Simulation summary

r²SCAN gives trigonal AlCo5Ni4 (space group P3m1, trigonal) a volume of the conventional unit cell of 109.2 Å³ and a number of formula units Z of 1.
HSE06 predicts that tetragonal RbKNa2Se2 (space group P4mm, tetragonal) has a volume of the conventional unit cell of 181.1 Å³ and a number of formula units Z of 1.
r²SCAN predicts that KAlSiS4 (space group I-4) has a volume of the conventional unit cell of 368.1 Å³ and a number of formula units Z of 2.
r2SCAN+U predicts that Rb3CoF6 (space group C2/m) has a volume of the conventional unit cell (40 atoms) of 739.6 Å³.
r²SCAN predicts that monoclinic RbHfAsS (space group P21/m, monoclinic) has a volume of the conventional unit cell (8 atoms) of 205.4 Å³ and a volume per atom of 25.67 Å³.
r²SCAN predicts that tetragonal TiSnO4 (space group I-4m2, tetragonal) has a volume of the conventional unit cell (12 atoms) of 152.2 Å³.
PBE predicts that cubic B6Sb (space group Pm-3m, cubic) has a volume of the conventional unit cell (7 atoms) of 74.06 Å³.
r²SCAN gives orthorhombic dilithium disulfide (space group Pnnm, orthorhombic) a volume of the conventional unit cell of 148.7 Å³, a number of formula units Z of 2 and a volume per atom of 18.59 Å³.